compound & space group & theory & remark & formation enthalpy [eV/atom] \\
\hline
triclinic Na$_{26}$GaNb$_{7}$O$_{32}$ & P1, #1 & DFT-r2SCAN & - & -2.28 \\
Li2CuNpS4 & P2/m & DFT-r2SCAN & - & -1.27 \\
tetragonal Fe$_{8}$Ir & I4/mmm, #139 & DFT-r2SCAN & - & -0.08 \\
cubic Nb$_{6}$RuIn & Pm-3, #200 & DFT-r2SCAN & - & -0.15 \\
tetragonal Pb$_{2}$CdBi$_{2}$ & I4/mmm, #139 & vdW-DF3-opt1 & doubtful: it includes the strain energy of another functional's geometry & 0.20 \\
Hf3Zr2SSe9 & P3m1 & vdW-DF2 & - & -1.40 \\
trigonal Pt$_{3}$AuInSn & P3m1, #156 & DFT-HSE06 & - & -0.44 \\
monoclinic GeCdSn$_{2}$SbAs$_{3}$ & Cm, #8 & PET-OMat-S (machine-learned potential) & - & 0.02 \\
monoclinic K$_{2}$MoI$_{2}$Cl$_{4}$ & C2/m, #12 & r2SCAN+U+rVV10 & - & -1.40 \\
triclinic K$_{4}$GeSiSe$_{6}$ & P1, #1 & r2SCAN+rVV10 & - & -1.07 \\
ScNiRu2Ga4 & R-3m & DFT-r2SCAN & - & -0.42 \\
Mo & Im-3m & DFT-r2SCAN & - & 0.00 \\
K3NaPb2O6 & C2/m & DFT-r2SCAN & - & -1.44 \\
trigonal La$_{6}$Al$_{3}$S$_{14}$ & P3, #143 & DFT-r2SCAN & - & -2.06 \\
BaTeSe2 & P4mm & DFT-PBEsol & - & -1.07 \\
La3LuBiSb3 & Amm2 & DFT-HSE06 & doubtful: it includes the strain energy of another functional's geometry & -1.38 \\
tetragonal Ta$_{2}$CoPt$_{2}$CuAl$_{2}$ & P-4m2, #115 & DFT-r2SCAN & - & -0.50 \\
cubic LiSiB & F-43m, #216 & r2SCAN+rVV10 & - & -0.18 \\
orthorhombic HfRhGa$_{2}$ & Cmcm, #63 & DFT-r2SCAN & - & -0.72 \\
tetragonal ScNiGaN & P4/nmm, #129 & DFT-r2SCAN & - & -0.93 \\
monoclinic Sc$_{6}$In$_{2}$GaS$_{3}$ & C2/m, #12 & DFT-r2SCAN & - & -1.34 \\
tetragonal TiPtPdZn & I-4m2, #119 & DFT-PBEsol & - & -0.75 \\
cubic Zr$_{3}$Ag & Pm-3m, #221 & r2SCAN+rVV10 & - & 0.07 \\
monoclinic Sr$_{4}$SbAsBr$_{2}$ & P2$_{1}$/m, #11 & DFT-PBEsol & - & -1.58 \\
trigonal LaBiO$_{2}$S & P3m1, #156 & DFT-PBEsol & - & -2.12 \\
rhombohedral Hf$_{2}$NbMo$_{3}$ & R-3m, #166 & DFT-r2SCAN & - & -0.14 \\
tetragonal NaZn$_{2}$AlS$_{4}$ & I-42m, #121 & vdW-DF3-opt2 & - & -1.07 \\
half-Heusler MnIrSn & - & LAK & - & -0.34 \\
K2GeAs2 & Ibam & rev-vdW-DF2 & - & -0.41 \\
BaIn6 & P4/nbm & DFT-r2SCAN & - & -0.34 \\
tetragonal Ba$_{4}$CuGa$_{4}$ & P4$_{2}$/nmc, #137 & DFT-r2SCAN & - & -0.38 \\
wurtzite-stannite Cu$_{2}$ZnSiSe$_{4}$ & - & DFT-PBEsol & - & -0.38 \\